DFT results

| Crystal | Space group | Functional | Absorption of a small sphere in water (400 to 700 nm) [μm²/μm³] | Absorption of a small sphere in water (700 to 1350 nm) [μm²/μm³] |
|---|---|---|---|---|
| FeGa | R-3m | r2SCAN | 15 | 3.6 |